Computed values

| Formula | Space group | System | Functional | Remark | Cross-section at the first peak of the S K edge by the Bethe-Salpeter equation [Mb] |
|---|---|---|---|---|---|
| ScSbS3 | Pnma | element: S | the Bethe-Salpeter equation for an X-ray absorption spectrum (on r2SCAN's bands) | at one of S's 3 sites | 0.23 |